Simulation summary

TPSS predicts that Ag₂HgZrS₂Te₂ [C2, monoclinic] (remark: doubtful: it includes the strain energy of another functional's geometry) has an enthalpy of formation of -0.36 eV per atom. HSE06 predicts that Ce₇Ni₃ [P6₃mc, hexagonal] has an enthalpy of formation of -0.24 eV per atom. r2SCAN gives FrGaH4 [P42/nmc] an enthalpy of formation of -0.25 eV per atom. PBEsol predicts that Sr3NTe [Pm-3m] has an enthalpy of formation of -0.97 eV per atom. r2SCAN gives cadmium thiogallate (CdGa₂S₄) an enthalpy of formation of -0.85 eV per atom. r2SCAN+rVV10 gives BaIrNiAu [R3m] an enthalpy of formation of -0.12 eV per atom. vdW-DF2 predicts that Li₂B₄O₇ [I4₁cd, tetragonal] has an enthalpy of formation of -2.63 eV per atom. As measured, Li2B4O7 (I41cd) has a formation enthalpy of -804 kcal/mol (298 K). r2SCAN gives Nb₃V₃Pt₂ [Pmm2, orthorhombic] an enthalpy of formation of -0.44 eV per atom. PET-OMAD-S (machine-learned potential) predicts that Ag₂Cd₂I₃Cl₃ [Cm, monoclinic] has an enthalpy of formation of -0.65 eV per atom. r2SCAN gives MgHfZr2 [R3m] an enthalpy of formation of 0.07 eV per atom. r2SCAN predicts that B₄N₂AsP [Pm, monoclinic] has an enthalpy of formation of -0.17 eV per atom. PBEsol predicts that HfVO4 [P-421m] has an enthalpy of formation of -2.88 eV per atom. r2SCAN predicts that BaSrMg6 [Amm2] has an enthalpy of formation of 0.02 eV per atom. r2SCAN+rVV10 predicts that GaPSe₄ [C2/c, monoclinic] has an enthalpy of formation of -0.31 eV per atom. r2SCAN+rVV10 predicts that YAgTa2Te6 [Cm] has an enthalpy of formation of -0.56 eV per atom. r2SCAN+rVV10 gives FeTiAsSe₂ [P2₁/m, monoclinic] an enthalpy of formation of -0.79 eV per atom.